{"compound": "La3Mg4Lu", "space_group": "P4/mmm", "method": "GGA-PBEsol", "unit-cell volume [Å³]": 227.6, "number of atoms in the cell": 8}
{"compound": "Pt5Zn2Sn", "space_group": "No. 139", "method": "r²SCAN", "unit-cell volume (Z = 2) [Å³]": 244.5}
{"compound": "C14H10Cl2N4", "space_group": "C2/c", "method": "r2SCAN+rVV10", "unit-cell volume [Å³]": 1271, "number of formula units Z": 4}
{"compound": "Na2ScSbSe2S2", "space_group": "P2/m", "method": "r²SCAN", "unit-cell volume [Å³]": 184.0, "number of formula units Z": 1, "volume per atom [Å³]": 23.00}
{"compound": "TaW2Mo", "space_group": "C2/c", "method": "EAM (force field)", "unit-cell volume [Å³]": 260.2, "number of formula units Z": 4}
{"compound": "SnPb2SiGe4", "space_group": "Amm2", "method": "PET-MAD-S 1.6 (machine-learned potential)", "unit-cell volume [Å³]": 454.8, "number of atoms in the cell": 16, "volume per atom [Å³]": 28.42}
{"compound": "Y4Ir", "space_group": "P4/nbm", "method": "GGA-PBE", "unit-cell volume (Z = 2) [Å³]": 296.2}
{"compound": "iron(II) tungstate (FeWO4)", "space_group": "No. 7", "method": "r2SCAN+U", "unit-cell volume (12 atoms) [Å³]": 151.1, "volume per atom [Å³]": 12.59}
{"compound": "Ti3CoRh2", "space_group": "No. 123", "method": "HISS", "unit-cell volume [Å³]": 86.39, "number of formula units Z": 1}
{"compound": "BaCaGa4O8", "space_group": "Imm2", "method": "PET-OMAD-S (machine-learned potential)", "unit-cell volume [Å³]": 388.1, "number of formula units Z": 2}
{"compound": "Zn4SnSiO8", "space_group": "No. 82", "method": "SevenNet-l3i5+D3(BJ) (machine-learned potential)", "unit-cell volume [Å³]": 353.5, "number of atoms in the cell": 28}
{"compound": "zinc-blende GaAs", "space_group": "F-43m", "method": "PBEsol+D3", "unit-cell volume [Å³]": 182.2, "number of formula units Z": 4}
{"compound": "ZrNb5N6", "space_group": "No. 12", "method": "GGA-PBEsol", "unit-cell volume (Z = 2) [Å³]": 257.0, "volume per atom [Å³]": 10.71}
{"compound": "hexagonal sodium phosphide", "space_group": "No. 194", "method": "r2SCAN+rVV10", "unit-cell volume [Å³]": 181.4, "number of atoms in the cell": 8}
{"compound": "Zn2InGaAl2O8", "space_group": "No. 12", "method": "MACE-MPA-0+D3(BJ) (machine-learned potential)", "unit-cell volume (28 atoms) [Å³]": 299.6}
{"compound": "Ba3InO", "space_group": "Pm-3m", "method": "GGA-PBEsol", "unit-cell volume [Å³]": 159.0, "number of formula units Z": 1}
{"compound": "artroeite (H2PbAlO2F3)", "method": "HSE", "unit-cell volume [Å³]": 203.5, "number of formula units Z": 2}
{"compound": "PtNiGe", "space_group": "P63/mmc", "method": "PET-OMat-S (machine-learned potential)", "unit-cell volume (6 atoms) [Å³]": 84.75}
{"compound": "BiCrTiO6", "space_group": "P42nm", "method": "r2SCAN+U", "unit-cell volume [Å³]": 204.3, "number of formula units Z": 2}
{"compound": "Ga5AsNSb3", "space_group": "Cm", "method": "GGA-PBEsol", "unit-cell volume (20 atoms) [Å³]": 461.5, "volume per atom [Å³]": 23.07}
{"compound": "Mn6Fe16Ge7", "space_group": "Fm-3m", "method": "r²SCAN", "unit-cell volume [Å³]": 1576, "number of atoms in the cell": 116}
{"compound": "In2PF", "space_group": "No. 129", "method": "SevenNet-l3i5 (machine-learned potential)", "unit-cell volume (Z = 2) [Å³]": 176.2, "volume per atom [Å³]": 22.03}
{"compound": "Pb4SiGe", "space_group": "No. 123", "method": "GGA-PBE", "unit-cell volume (6 atoms) [Å³]": 184.0}
{"compound": "TiSi5N8", "space_group": "No. 166", "method": "MACE-MPA-0 (machine-learned potential)", "unit-cell volume (hexagonal axes) [Å³]": 374.7, "number of formula units Z": 3}
{"compound": "BaCdOSe", "space_group": "No. 186", "method": "rMS-RPBEl", "unit-cell volume [Å³]": 211.2, "number of atoms in the cell": 8}
{"compound": "Rb3OBr", "space_group": "Pm-3m", "method": "WC", "unit-cell volume [Å³]": 162.7, "number of formula units Z": 1}
{"compound": "BaAgCdGaPo4", "space_group": "No. 82", "method": "HSE06+D3", "unit-cell volume [Å³]": 526.1, "number of formula units Z": 2, "volume per atom [Å³]": 32.88}
{"compound": "indium(III) arsenate (InAsO4)", "space_group": "No. 63", "method": "GGA-PBE", "unit-cell volume [Å³]": 331.3, "number of atoms in the cell": 24}
{"compound": "CsRbPt3S4", "space_group": "Fmm2", "method": "GGA-PBEsol", "unit-cell volume (36 atoms) [Å³]": 924.2}
{"compound": "NiAgAl3", "space_group": "No. 156", "method": "GGA-PBE", "unit-cell volume [Å³]": 79.04, "number of formula units Z": 1}
{"compound": "Zr4ON", "space_group": "No. 109", "method": "r²SCAN", "unit-cell volume [Å³]": 385.4, "number of atoms in the cell": 24, "volume per atom [Å³]": 16.06}
{"compound": "Ni8Al2Si", "space_group": "No. 123", "method": "r²SCAN", "unit-cell volume (11 atoms) [Å³]": 124.1, "volume per atom [Å³]": 11.28}